DFT results

| Crystal | Symmetry | Functional | Computed minimum direct band gap [eV] |
|---|---|---|---|
| monoclinic Na3LaPu2S6 | C2/m, no. 12 | HSE06 | 2.47 |